DFT results

- Sn2Gd (space group Cmcm): r2SCAN meta-GGA density 8.15 g/cm3, energy relative to the most stable decomposition products -16 meV atom⁻¹, energy of cohesion 4.13 eV atom⁻¹, density of states at the Fermi level 0.38 per eV per atom
- CsSbN2 (space group C2/c): r2SCAN meta-GGA density 4.34 g/cm3, energy relative to the most stable decomposition products 615 meV atom⁻¹, energy of cohesion 2.90 eV atom⁻¹